Calculations on Sr4Pd2Ag (Cm) with r²SCAN yield an average Bader charge of Sr of 1.20 e, an average Bader charge of Pd of -1.70 e and an average Bader charge of Ag of -1.39 e. With r²SCAN, we obtain for Co1 Sn1 Y3 (P2$_{1}$/m, monoclinic) an average Bader charge of Y of 1.36 e, an average Bader charge of Co of -1.55 e and an average Bader charge of Sn of -2.54 e. Calculations on Mo5 Sb1 V6 (Immm, orthorhombic) with r²SCAN yield an average Bader charge of V of 0.67 e, an average Bader charge of Mo of -0.60 e and an average Bader charge of Sb of -1.01 e. Calculations on Zr6AgBi (Fmmm) with r²SCAN yield an average Bader charge of Zr of 0.41 e, an average Bader charge of Ag of -1.16 e and an average Bader charge of Bi of -1.32 e. With r2SCAN+rVV10, we obtain for Pd1 Si1 Te3 (C2/m, monoclinic) an average Bader charge of Pd of -0.13 e, an average Bader charge of Si of 0.82 e and an average Bader charge of Te of -0.23 e. With r2SCAN+rVV10, we obtain for Pt1 S2 Se4 Ta2 (C2/m, monoclinic) an average Bader charge of Pt of 0.06 e, an average Bader charge of Ta of 1.91 e, an average Bader charge of Se of -0.61 e and an average Bader charge of S of -0.72 e. With r2SCAN+rVV10, we obtain for ordered CoTe$_{0.5}$Se$_{1.5}$ (C2/m, monoclinic) an average Bader charge of Co of 0.42 e, an average Bader charge of Te of 0.13 e and an average Bader charge of Se of -0.32 e. With r2SCAN+U, we obtain for K2AgPu3O12 (R-3m) an average Bader charge of K of 0.91 e, an average Bader charge of Ag of 0.77 e, an average Bader charge of Pu of 2.80 e and an average Bader charge of O of -0.91 e. Calculations on Cu2 Gd2 O2 S1 Te1 (P4mm, tetragonal) with r²SCAN yield an average Bader charge of Gd of 2.05 e, an average Bader charge of Cu of 0.33 e, an average Bader charge of O of -1.36 e, an average Bader charge of Te of -0.93 e and an average Bader charge of S of -1.12 e. Calculations on As1 La1 Mn2 N2 (P2$_{1}$/m, monoclinic) with r²SCAN yield an average Bader charge of La of 1.92 e, an average Bader charge of Mn of 0.81 e, an average Bader charge of As of -0.83 e and an average Bader charge of N of -1.35 e. Calculations on Ag7 Pa1 Se6 (R3, rhombohedral) with r²SCAN yield an average Bader charge of Ag of 0.26 e, an average Bader charge of Pa of 2.10 e and an average Bader charge of Se of -0.66 e. Calculations on Br2 Cl1 In2 Tl1 (I4/mmm, tetragonal) with r2SCAN+rVV10 yield an average Bader charge of Tl of 0.71 e, an average Bader charge of In of 0.73 e, an average Bader charge of Br of -0.71 e and an average Bader charge of Cl of -0.75 e. With r²SCAN, we obtain for Na2HfTeO6 (R-3) an average Bader charge of Na of 0.89 e, an average Bader charge of Hf of 2.75 e, an average Bader charge of Te of 3.55 e and an average Bader charge of O of -1.35 e. Calculations on C3 In3 Ti2 V4 (C2/c, monoclinic) with r²SCAN yield an average Bader charge of Ti of 1.47 e, an average Bader charge of V of 1.19 e, an average Bader charge of In of -0.63 e and an average Bader charge of C of -1.94 e. Calculations on Ir3 Ru2 Zn1 (P4/mmm, tetragonal) with r²SCAN yield an average Bader charge of Ru of 0.31 e, an average Bader charge of Ir of -0.37 e and an average Bader charge of Zn of 0.51 e. With r²SCAN, we obtain for Ga1 Nb4 Ti10 (C2/m, monoclinic) an average Bader charge of Ti of 0.59 e, an average Bader charge of Nb of -1.09 e and an average Bader charge of Ga of -1.53 e. With r²SCAN, we obtain for Ca1 La2 Rh4 Sb3 (P$\bar{4}$m2, tetragonal) an average Bader charge of Ca of 1.24 e, an average Bader charge of La of 1.57 e, an average Bader charge of Rh of -0.92 e and an average Bader charge of Sb of -0.23 e. With r²SCAN, we obtain for KSbF6 (Ia-3) an average Bader charge of K of 0.94 e, an average Bader charge of Sb of 3.41 e and an average Bader charge of F of -0.73 e. Calculations on Ga2 La1 Pt1 (Cmcm, orthorhombic) with r²SCAN yield an average Bader charge of La of 1.55 e, an average Bader charge of Pt of -1.48 e and an average Bader charge of Ga of -0.03 e. With r²SCAN, we obtain for Cd1 Cu2 Sc3 (P4/mmm, tetragonal) an average Bader charge of Sc of 1.47 e, an average Bader charge of Cu of -1.59 e and an average Bader charge of Cd of -1.24 e. With r²SCAN, we obtain for Eu2 Pt3 Si5 (Ibam, orthorhombic) an average Bader charge of Eu of 1.40 e, an average Bader charge of Pt of -1.67 e and an average Bader charge of Si of 0.44 e. With r²SCAN, we obtain for Fe5 Si1 (P4/mmm, tetragonal) an average Bader charge of Fe of 0.01 e and an average Bader charge of Si of -0.04 e. With r²SCAN, we obtain for rubidium hydrogen sulfate (P2$_{1}$/c, monoclinic) an average Bader charge of Rb of 0.92 e, an average Bader charge of H of 0.67 e, an average Bader charge of S of 4.04 e and an average Bader charge of O of -1.41 e. With r2SCAN+rVV10, we obtain for Ba3 Ga1 Sb1 (C2/m, monoclinic) an average Bader charge of Ba of 1.03 e, an average Bader charge of Ga of -1.26 e and an average Bader charge of Sb of -1.84 e. Calculations on UZr2F12 (C2/m) with r2SCAN+U yield an average Bader charge of U of 3.01 e, an average Bader charge of Zr of 2.93 e and an average Bader charge of F of -0.74 e. Calculations on ordered AgTe$_{1.5}$S$_{0.5}$ (Cc, monoclinic) with r2SCAN+rVV10 yield an average Bader charge of Ag of 0.26 e, an average Bader charge of Te of 0.05 e and an average Bader charge of S of -0.69 e. Calculations on As4 K6 Ta1 (P6$_{3}$mc, hexagonal) with r2SCAN+rVV10 yield an average Bader charge of K of 0.76 e, an average Bader charge of Ta of 1.40 e and an average Bader charge of As of -1.49 e. Calculations on K2Li3GaO4 (P21/c) with r²SCAN yield an average Bader charge of K of 0.81 e, an average Bader charge of Li of 0.88 e, an average Bader charge of Ga of 1.78 e and an average Bader charge of O of -1.51 e. Calculations on Ba5 I1 Te4 (Immm, orthorhombic) with r2SCAN+rVV10 yield an average Bader charge of Ba of 1.36 e, an average Bader charge of Te of -1.47 e and an average Bader charge of I of -0.90 e. Calculations on Cu2 Ir1 Sc3 (P$\bar{3}$m1, trigonal) with r²SCAN yield an average Bader charge of Sc of 1.55 e, an average Bader charge of Ir of -2.35 e and an average Bader charge of Cu of -1.15 e. With r2SCAN+rVV10, we obtain for Ag1 K4 S8 U3 (R$\bar{3}$m, rhombohedral) an average Bader charge of K of 0.80 e, an average Bader charge of Ag of 0.49 e, an average Bader charge of U of 2.05 e and an average Bader charge of S of -1.23 e. Calculations on Ba1 O6 Se2 Zn1 (P2$_{1}$/c, monoclinic) with r²SCAN yield an average Bader charge of Ba of 1.70 e, an average Bader charge of Zn of 1.37 e, an average Bader charge of Se of 2.02 e and an average Bader charge of O of -1.18 e.